First-principles data

1. Ba₂Cu [P3̄m1, No. 164]: DFT-HSE06 volume of the unit cell 151.4 Å³, number of atoms in the cell 3, volume per atom 50.48 Å³
2. BrCsF₂ [R3̄m, No. 166]: MACE-MPA-0 (machine-learned potential) volume of the unit cell (hexagonal axes, Z = 3) 300.9 Å³
3. CCoCuLa₂ [P4/mmm, No. 123]: DFT-PBEsol conventional cell volume (5 atoms) 98.06 Å³, volume per atom 19.61 Å³
4. Heusler Co₂SnTi [Fm3̄m, No. 225]: PET-OMat-S (machine-learned potential) conventional cell volume (16 atoms) 225.3 Å³
5. CaMg₄Sb₂Sn [R3̄m, No. 166]: vdW-DF-cx unit-cell volume (hexagonal axes) 651.6 Å³, number of formula units Z 3, volume per atom 27.15 Å³
6. Pb5C3Ge2 [I-4m2]: HISS unit cell volume (20 atoms) 450.8 Å³, volume per atom 22.54 Å³
7. InSc3N4 [P-6m2]: SevenNet-l3i5 (machine-learned potential) volume of the conventional unit cell 111.6 Å³, number of formula units Z 1
8. HgO₄Si₂ [Imma, No. 74]: DFT-PBE cell volume V 469.0 Å³, number of formula units Z 4
9. Al₂As₃Ga₂P [P4̄m2, No. 115]: DFT-r2SCAN unit cell volume 177.6 Å³, number of formula units Z 1, volume per atom 22.20 Å³
10. CuHfIr [Cmcm, No. 63]: HISS unit cell volume 193.1 Å³, number of atoms in the cell 12
11. CdCsInTe₃ [C2/c, No. 15]: DFT-HSE06 (remark: it relaxed far from the starting structure) conventional cell volume (96 atoms) 4110 Å³
12. Cu6SbAsS8 [Pm]: DFT-PBE volume of the conventional unit cell 309.5 Å³, number of formula units Z 1
13. GaIn₂P₃ [P3m1, No. 156]: GFN1-xTB (tight binding) volume of the conventional unit cell (6 atoms) 149.2 Å³, volume per atom 24.87 Å³
14. Al₂Co₅Cu [P3m1, No. 156]: EAM (force field) conventional cell volume 98.27 Å³, number of atoms in the cell 8
15. C₃HfMoW [P3m1, No. 156]: PET-OMAD-S (machine-learned potential) conventional cell volume 64.97 Å³, number of formula units Z 1
16. ordered Mg₀.₅Cd₀.₅Sb [P2₁/c, No. 14]: r2SCAN+rVV10 volume of the conventional unit cell 456.3 Å³, number of atoms in the cell 16
17. Se₄Sn₃Sr [Pm3̄m, No. 221]: DFT-PBEsol unit-cell volume (Z = 1) 217.5 Å³, volume per atom 27.19 Å³
18. AgLa₄S₇ [C2/m, No. 12]: DFT-r2SCAN unit cell volume (Z = 2) 606.0 Å³
19. ordered Ta₀.₂₅Nb₀.₇₅C [Pmmm, No. 47]: MACE-MPA-0 (machine-learned potential) cell volume V 90.96 Å³, number of atoms in the cell 8, volume per atom 11.37 Å³
20. AgAu₂TaTe₄ [P3m1, No. 156]: r2SCAN+rVV10 conventional cell volume (Z = 1) 201.8 Å³
21. CN₂NbTa₂ [P3m1, No. 156]: DFT-PBEsol cell volume (Z = 1) 65.00 Å³
22. AlGaInP₃ [Cm, No. 8]: DFT-r2SCAN volume of the conventional unit cell (12 atoms) 264.4 Å³
23. C₁₂H₂₀N₂O₆ [P1̄, No. 2]: r2SCAN+rVV10 volume of the conventional unit cell 321.2 Å³, number of atoms in the cell 40
24. ordered Mg₀.₅Zn₀.₅Zr₂ [P4/mmm, No. 123]: DFT-r2SCAN (remark: doubtful: it relaxed to a cell whose proportions differ from the given one's by over 8%) unit-cell volume (6 atoms) 131.1 Å³